{"compound": "B1 Be1 Cu1 S4 Zn1", "space_group": "I-4", "system": "nonmagnetic calculation", "method": "GGA-PBE", "density [g/cm³]": 3.67, "cohesive energy [eV/atom]": 3.99}
{"compound": "Bi1 Cs3 Pd1 Sn3", "space_group": "P2_1/m", "method": "GGA-PBE", "volume [Å³ per atom]": 44}
{"compound": "YScIr2", "space_group": "P4/mmm", "method": "r²SCAN", "calculated band gap [eV]": 0.0}
{"compound": "Al1 Cu1 P2 Sb2", "space_group": "C2", "method": "GGA-PBEsol", "mean distance from the Sb site to its 4 nearest neighbours [Å]": 2.638}
{"compound": "L21 NbRu2Al", "system": "at a pressure of 3 GPa", "method": "GGA-PBEsol", "Poisson's ratio (Hill average)": 0.288, "longitudinal speed of sound in a polycrystal [km/s]": 6.812, "transverse speed of sound in a polycrystal [km/s]": 3.717, "elastic Debye temperature [K]": 509.9}
{"compound": "Li3 O8 V4", "space_group": "C2/m", "method": "r²SCAN+U", "density [g/cm³]": 4.10, "energy above competing phases [meV/atom]": 43}
{"compound": "Au1 Sc1 Si1", "space_group": "P-6m2", "system": "(10-12)-oriented surface", "method": "r²SCAN", "surface energy [J/m²]": 1.4}
{"compound": "TlNbWO6", "space_group": "R3m", "method": "r²SCAN", "volume [Å³ per atom]": 14}
{"compound": "Cd1 S2 Se1 Zn2", "space_group": "I-4m2", "method": "DFT-LDA", "bulk modulus [GPa]": 73}
{"compound": "In1 Nd1 S2", "space_group": "Fd-3m", "method": "r²SCAN+rVV10", "formation energy [eV per atom]": -1.5}
{"compound": "B1 F5 H1 Na1", "space_group": "Cc", "method": "HSE", "calculated band gap [eV]": 10.2}
{"compound": "Si1 Y1 Zn1", "space_group": "P6_3/mmc", "method": "r²SCAN", "share of sunlight that a flat surface absorbs [%]": 53, "plasmonic quality −ε1/ε2 at 633 nm": 0.00, "reflectance at 633 nm [%]": 48, "transmittance of daylight through a film 10 nm thick [%]": 26, "contrast of the reflectance between polarisations at 633 nm [points]": 12, "mean ε2 of the transitions between bands from 800 to 2500 nm": 8.0}
{"compound": "Pt1 Sn1 Sr1", "space_group": "Pnma", "method": "the RPA on formation and cohesion (on PBEsol's orbitals)", "remark": "from white Sn", "formation energy by the RPA [eV per atom]": -0.90}
{"compound": "ordered Na0.5Li0.5F", "space_group": "P3m1", "method": "HSE", "calculated band gap [eV]": 8.6}
{"compound": "Cu2 Tl1 Y2", "space_group": "Cmmm", "method": "the RPA on formation and cohesion (on PBEsol's orbitals)", "cohesive energy by the RPA [eV per atom]": 3.71, "formation energy by the RPA [eV per atom]": -0.39}
{"compound": "Br3 Cs1 V1", "space_group": "P6_3/mmc", "system": "fixed CsCdBr3 cell", "method": "GGA-PBEsol", "magnetic moment [μB per atom]": 0.6}